Within r2SCAN, NiGe3P4 in I-42m, #121 is found to have a molar heat capacity at constant volume at 50 K of 32.8 J/(mol K), a molar heat capacity at constant volume at 100 K of 84.0 J/(mol K), a molar heat capacity at constant volume at 200 K of 148.0 J/(mol K), a molar heat capacity at constant volume at 298 K of 172.8 J/(mol K), a molar heat capacity at constant volume at 600 K of 192.0 J/(mol K) and a molar heat capacity at constant volume at 1000 K of 196.8 J/(mol K). Within PBEsol+DMFT, Mg2NiAl in P63/mmc is found to have a linear specific heat coefficient γ of 3.548 mJ/(mol K²). Within r2SCAN, Pt2TiGa in Pmmn is found to have an E_above_hull of 0.0 meV per atom, a cohesive energy (E_coh) of 5.62 eV atom⁻¹, a total DOS at the Fermi energy of 0.61 per eV per atom, a γ_bare of 5.76 mJ/(mol K²), a density ρ of 14.04 g/cm^3 and a ΔEf with SOC of -0.877 eV atom⁻¹. Within r2SCAN, Zr0.667Fe0.333 amorphous alloy (remark: a learned potential made the glass) is found to have a phonon entropy at 300 K of 4.57 k_B per atom and a zero point energy EZP of 25.9 meV per atom. Within r2SCAN+rVV10, Sr2Zn2Bi3 in Cmcm, #63 is found to have an E_above_hull of 88 meV per atom, a cohesive energy (E_coh) of 2.67 eV atom⁻¹, a total DOS at the Fermi energy of 0.17 per eV per atom, a γ_bare of 2.80 mJ/(mol K²), a density ρ of 7.55 g/cm^3 and a ΔEf with SOC of -0.524 eV atom⁻¹. TiWCo5RuAl4 in Pmmm, #47 was studied in PBEsol+DMFT, where its linear specific heat coefficient γ equals 44.86 mJ/(mol K²). VCo3Ga2 in P4/mmm, #123 was studied in PBEsol+DMFT, where its linear specific heat coefficient γ equals 13.458 mJ/(mol K²). Ca2AuSi3 in Fmmm, #69 was studied in r2SCAN, where its E_above_hull equals 0.0 meV per atom, its cohesive energy (E_coh) equals 4.29 eV atom⁻¹, its total DOS at the Fermi energy equals 0.12 per eV per atom, its γ_bare equals 1.68 mJ/(mol K²), its density ρ equals 4.71 g/cm^3 and its ΔEf with SOC equals -0.702 eV atom⁻¹. MgLa2CoCu in P4/mmm (on the lattice of MgLa2CoAg) was studied in PBEsol+DMFT, where its linear specific heat coefficient γ equals 7.730 mJ/(mol K²). Within r2SCAN, CeAuGe in P63/mmc, #194 is found to have an E_above_hull of 5 meV per atom, a cohesive energy (E_coh) of 4.66 eV atom⁻¹, a total DOS at the Fermi energy of 0.20 per eV per atom, a γ_bare of 1.44 mJ/(mol K²), a density ρ of 9.72 g/cm^3 and a ΔEf with SOC of -0.920 eV atom⁻¹. Within r2SCAN, Ti6Ir5Zn in C2/m is found to have an E_above_hull of 3 meV per atom, a cohesive energy (E_coh) of 6.28 eV atom⁻¹, a total DOS at the Fermi energy of 0.42 per eV per atom, a γ_bare of 11.8 mJ/(mol K²), a density ρ of 12.17 g/cm^3 and a ΔEf with SOC of -0.844 eV atom⁻¹. Within r2SCAN, ZrCo3B in Pm-3m, #221 is found to have an E_above_hull of 140 meV per atom, a cohesive energy (E_coh) of 5.49 eV atom⁻¹, a total DOS at the Fermi energy of 0.28 per eV per atom, a γ_bare of 3.30 mJ/(mol K²) and a density ρ of 8.03 g/cm^3.